DFT results

Compound	Symmetry	System	Method	Share of the lattice thermal conductivity that is tunnelling between modes at 300 K by the Boltzmann equation in a learned potential [%]	Share of the heat-carrying phonons' scattering that is by four-phonon collisions at 300 K by the Boltzmann equation in a learned potential [%]	Free path beyond which half of the heat is carried at 300 K by the Boltzmann equation in a learned potential [nm]	Lattice thermal conductivity along a at 300 K by the Boltzmann equation in a learned potential [W/(m K)]	Lattice thermal conductivity along b at 300 K by the Boltzmann equation in a learned potential [W/(m K)]	Lattice thermal conductivity along c at 300 K by the Boltzmann equation in a learned potential [W/(m K)]	measured
strontium polonide	Fm-3m, no. 225	temperature: 300	Boltzmann equation in PET-MAD, on a structure that the potential relaxed and DFT didn't	1.00	14.0	27.1	6.02	6.02	6.02	-
yttrium orthoaluminate	P6_3cm, no. 185	temperature: 300, grain: 20	Boltzmann equation in PET-MAD, on a structure that the potential relaxed and DFT didn't	8.73	3.9	27.1	7.25	7.25	11.38	YAlO3 (orthorhombic, Pnma): thermal conductivity 11 W/(m K), thermal conductivity 11 W/(m K) (single crystal, 300 K, undoped)
LiIn2PTe2	I-4m2, no. 119	temperature: 300	Boltzmann equation in PET-MAD, on a structure that the potential relaxed and DFT didn't	0.66	21.1	101.2	10.83	10.83	3.75	-
CsIn5Te8	I-4m2, no. 119	temperature: 300	Boltzmann equation in PET-MAD, on a structure that the potential relaxed and DFT didn't	14.05	20.1	17.9	0.52	0.52	0.72	-